Computed values

| Compound | Symmetry | Theory | Remark | Result |
|---|---|---|---|---|
| ThOs₄As₁₀P₂ | #12 | GGA-PBEsol | - | unit cell volume 602.1 Å³; number of formula units Z 2 |
| SnGeSeS₃ | #1 | PBE+D3(BJ) | doubtful: it relaxed to a cell whose proportions differ from the given one's by over 8% | unit cell volume 153.7 Å³; number of atoms in the cell 6 |
| VMo₄B₂As | #140 | r2SCAN+rVV10 | - | unit cell volume (32 atoms) 396.8 Å³; volume per atom 12.40 Å³ |
| La₃MgN | #123 | DFT-LDA | - | unit cell volume (Z = 1) 130.0 Å³ |
| hcp Cd | #194 | r²SCAN | - | unit cell volume (2 atoms) 44.04 Å³; volume per atom 22.02 Å³ |
| Ga₂TeS₂ | #9 | r²SCAN | - | unit cell volume (20 atoms) 501.4 Å³; volume per atom 25.07 Å³ |
| ZrRu₃Ga₂ | #164 | r²SCAN | - | unit cell volume 88.20 Å³; number of atoms in the cell 6; volume per atom 14.70 Å³ |
| Ba₂BiSbTe₅ | #36 | r2SCAN+rVV10 | - | unit cell volume (36 atoms) 1346 Å³; volume per atom 37.40 Å³ |
| AlSbO₄ | #152 | GGA-PBE | - | unit cell volume (18 atoms) 295.1 Å³ |
| fcc Pd | - | MS2 | - | unit cell volume 58.37 Å³; number of atoms in the cell 4 |
| Bi₂₄HfSb₇Se₄₈ | #8 | r2SCAN+rVV10 | - | unit cell volume 4702 Å³; number of atoms in the cell 160 |
| ScYO₄ | #8 | PET-OMat-S+D3(BJ) (machine-learned potential) | - | unit cell volume 140.9 Å³; number of atoms in the cell 12 |
| Y3Sc2InN6 | Cm | GGA-PBEsol | - | unit cell volume 311.6 Å³; number of formula units Z 2 |
| Ba2Zn5In | Cmcm | r²SCAN | - | unit cell volume 814.4 Å³; number of atoms in the cell 32 |
| CuInBi | #186 | optB88-vdW | - | unit cell volume (Z = 2) 150.3 Å³ |
| ZnSnF₆ | #225 | GGA-PBEsol | - | unit cell volume 506.6 Å³; number of atoms in the cell 32; volume per atom 15.83 Å³ |